Calculated properties

Within r2SCAN+rVV10, CdP4 (P21/c) is found to have a unit cell volume (Z = 2) of 204.0 Å³.

Within r²SCAN, LaNbInC (P63mc) is found to have a unit cell volume (8 atoms) of 159.6 Å³ and a volume per atom of 19.95 Å³.

Al$_5$GaP$_6$ (No. 157) was studied in PET-OMat-S (machine-learned potential), where its unit cell volume (12 atoms) equals 250.7 Å³.

SrHfSb$_2$Te$_2$ (No. 99) was studied in r²SCAN, where its unit cell volume (6 atoms) equals 171.7 Å³.